Computed values

CrTlCs2Cl6 (Fm-3m, No. 225) by hybrid DFT (HSE06) => calculated band gap 3.2 eV
Fe5Ti3As4 (Pm, No. 6) by DFT (r2SCAN) => electrons per atom (filled shells, Ti 3d) 3.1, band centre from the Fermi level (filled shells, Ti 3d) -2.37 eV, electrons per atom (filled shells, Fe 3d) 6.8, band centre from the Fermi level (filled shells, Fe 3d) -3.04 eV, electrons per atom (filled shells, As 4s) 1.6, band centre from the Fermi level (filled shells, As 4s) -12.85 eV